At the r2SCAN, against HSE06's band edges level, interstitial H in ZnBe3Te4 (Pmn21) shows a donor ionization energy of 1.91 eV, an acceptor charge transition level referenced to the VBM of 0.70 eV, an ionization energy of the deepest defect level, measured from the nearer band edge of 0.70 eV and a formation energy of H_i⁺ at the VBM of 1.50 eV.
At the r2SCAN level, Hf2VAl3 (R-3m) shows a K0 of 128 GPa.
According to r2SCAN+rVV10, amorphous Sn-In-Si-O (cation ratio Sn:In:Si = 74:19:7) (remark: a learned potential made the glass) has a dielectric constant (electronic part) of 4.18 and an ε(0) of 13.9.
At the r2SCAN level, LaBa2AsO6 (#225) shows a modulus of rigidity of 65.1 GPa, a modulus of elasticity of 169 GPa, a Poisson's ratio ν of 0.30, a D_calc of 6.52 g cm⁻³, a B of 140 GPa and a universal elastic anisotropy (AU) of 0.37.
According to r2SCAN, InCa2SbN (#123) has an imaginary part of the interband dielectric function at 0.5 eV of 2.3, an imaginary part of the interband dielectric function at 0.75 eV of 3.9, an imaginary part of the interband dielectric function at 1 eV of 6.6, an imaginary part of the interband dielectric function at 1.25 eV of 11, an imaginary part of the interband dielectric function at 1.5 eV of 9.7 and an imaginary part of the interband dielectric function at 2 eV of 12.
According to r2SCAN, DyAuGe (P63mc) has a formation enthalpy of -0.93 eV/atom.
At the r2SCAN level, WYN3 (#11) shows a B/G of 2.22, a P-wave velocity VP of 4.96 km/s, a shear wave velocity of 2.63 km/s, a Debye sound velocity vD of 2.94 km/s, a ΘD of 350 K and a minimum lattice thermal conductivity of 0.91 W/m-K.
At the HSE06 level, YCuS2 (C2/m) shows an a of 14.12 Å, a lattice parameter b of 3.919 Å, a lattice constant c of 6.906 Å, a D_calc of 4.319 g cm⁻³, an average nearest-neighbour interatomic distance of 2.435 Å and an angle between the a and c axes of the conventional cell of 119.4 °.
At the r2SCAN+U level, the (101) surface of CaNiP2O7 (P-1) (ending in O over Ni, from the bulk band edges) shows a surface electron affinity of 3.74 eV.
According to r2SCAN, the Mössbauer signal from 119Sn nuclei in Sn4Au6Ba (#174) has an average Mössbauer isomer shift (IS) referenced to CaSnO3 or SnO2 of 2.32 mm/s.
At the r2SCAN with HSE06 band edges level, the CaMg/a-HfO2 interface (remark: a learned potential made the glass; doubtful) shows a hole injection barrier of 4.575 eV.
According to r2SCAN, PtRhFeTi (#119) has a modulus of rigidity of 84.9 GPa, a modulus of elasticity of 225 GPa, a Poisson's ratio ν of 0.32, a D_calc of 11.8 g cm⁻³, a B of 212 GPa and a universal elastic anisotropy (AU) of 0.51.
At the r2SCAN+U level, Ba2CrO3F (P4/nmm) shows a B/G of 2.09, a P-wave velocity VP of 5.09 km/s, a shear wave velocity of 2.75 km/s, a Debye sound velocity vD of 3.07 km/s, a ΘD of 366 K and a minimum lattice thermal conductivity of 0.95 W/m-K.
At the r2SCAN level, Zn17Gd2 (#166) shows an elastic modulus c11 of 179 GPa, an elastic modulus c12 of 58.1 GPa, an elastic modulus c13 of 45.2 GPa, an elastic modulus c33 of 191 GPa, an elastic modulus c44 of 60.6 GPa and an elastic modulus c14 of -2.5 GPa.
According to r2SCAN+rVV10, UAu2Tl2Te4 (#12) has an electron occupation of the 5f subshell per uranium atom of 3.0, an occupied U 5f band center relative to the valence band maximum of -0.75 eV, an electron occupation of the 5s subshell per tellurium atom of 1.7, an occupied Te 5s band center relative to the valence band maximum of -11.37 eV, an electron occupation of the 5p subshell per tellurium atom of 4.3 and an occupied Te 5p band center relative to the valence band maximum of -2.79 eV.
At the r2SCAN+rVV10 with HSE06 band edges level, a Sn dopant on an As site (SnAs) in SrBa2As4 (#43) (16b position, fractional coordinates 0.08, 0, 0.01, optimal growth conditions for forming the defect) shows a formation energy ΔEf with the Fermi level at the center of the bandgap of 1.31 eV.
At the Boltzmann equation in PET-OMat, on a structure that the potential relaxed and DFT didn't level, BaOs2O6 (P-31m) (temperature: 300) shows a directionally averaged lattice contribution to the thermal conductivity at 300 K (MLFF + BTE) of 3.40 W/m-K, a MLIP-BTE lattice thermal conductivity κL in the best-conducting direction at 300 K of 4.20 W/m-K, a lowest directional lattice thermal conductivity at 300 K from the Boltzmann transport equation with a machine-learning interatomic potential of 1.80 W/m-K, a κL anisotropy (max/min) at 300 K from the phonon BTE with an ML potential of 2.33, a mean lattice contribution to the thermal conductivity at 300 K with all elements monoisotopic (Boltzmann equation, machine-learnt potential) of 3.41 W/m-K and a mode-averaged relative phonon linewidth ⟨Γ/ω⟩ (MLFF + BTE, 300 K) of 2.13 %.
At the r2SCAN level, AlAgSe2 (#115) shows a formation enthalpy of -0.71 eV/atom.
At the SCAN level, Ag2SrGeS4 (#31) (remark: doubtful: it includes the strain energy of another functional's geometry) shows a formation enthalpy of -0.83 eV/atom.
According to r2SCAN, FeLaN2 (#152) (temp. 300 K) has a lattice thermal conductivity of 8.0 W/m-K, a lattice thermal conductivity κ_pure of isotopically pure material of 8.0 W/m-K, a κL at 100 nm grain size of 3.9 W/m-K, a lattice thermal diffusivity αL of 3.5 mm²/s, an isochoric volumetric heat capacity of 2.27 MJ/(m³ K) and a heat-capacity-weighted anharmonic phonon linewidth as a percentage of frequency of 1.3.
According to r2SCAN, Al3YCaO7 (#4) (remark: signs depend on the cell's orientation) has an electro-optic coefficient r63 of -0.76 pm/V, an electro-optic coefficient r32 of -0.66 pm/V, an electro-optic coefficient r52 of -0.56 pm/V, an electro-optic coefficient r22 of -0.36 pm/V, an electro-optic coefficient r41 of -0.19 pm/V and an electro-optic coefficient r43 of 0.15 pm/V.
At the r2SCAN level, LaAg2Zn5 (Immm) shows an average net Bader charge per La atom of 1.54 e, an average net Bader charge per Ag atom of -0.66 e and an average net Bader charge per Zn atom of -0.05 e.
According to r2SCAN, the C49-TiSi2–AlAs(110) interface has an interfacial energy σ of 1.42 J/m2.
According to r2SCAN, CuCa2P2 (#12) has an imaginary part of the interband dielectric function at 3 eV of 11 and an imaginary part of the interband dielectric function at 5 eV of 7.2.
At the r2SCAN+rVV10 with HSE06 band edges level, Sm on Bi's site in BiScS3 (P21/m) (in the growth that favours it most) shows an E_form at the VBM (q = +3) of 0.80 eV, an E_form at the VBM (q = +2) of 0.58 eV and an E_form at the VBM (q = 0) of 0.31 eV.
At the r2SCAN level, AuP2O6 (C2/c) shows an electron band mass of 34.00 m₀.
According to r2SCAN, ErSF (#129) has an average on-site force constant of Er of 160 N/m, an average on-site force constant of S of 143 N/m and an average on-site force constant of F of 96 N/m.
At the r2SCAN level, BaNb2O6 (R3m) shows an optical permittivity ε_opt of 5.03, a lowest optical phonon frequency at Γ of 139 cm-1, a highest zone-centre vibrational frequency including the LO shift of 902 cm-1 and a mean infrared-active phonon frequency of 234 cm-1.
At the r2SCAN+rVV10 level, GaLaTe2 (#11) (temp. 300 K) shows a 50% thermal conductivity accumulation frequency of 26 cm-1 and a 90% thermal conductivity accumulation frequency of 89 cm-1.
At the r2SCAN+rVV10 level, C12H10BiBr3N2 (#2) shows a modulus of rigidity of 8.9 GPa, a modulus of elasticity of 23.1 GPa, a Poisson's ratio ν of 0.29, a D_calc of 2.89 g cm⁻³, a B of 12.2 GPa and a universal elastic anisotropy (AU) of 18.
At the r2SCAN level, AgMnSeF2 (P4/mmm) shows a principal component of the electric field gradient at the selenium site of -9.31 ×10²¹ V/m², an EFG asymmetry parameter η at the Se site of 0.00, a principal component of the electric field gradient at the fluorine site of 12.4 ×10²¹ V/m² and an EFG asymmetry parameter η at the F site of 0.07.
According to r2SCAN, Fe3LaSi2 (#194) has a d(log moment)/d(log volume) of 1.09 and a B of 110 GPa.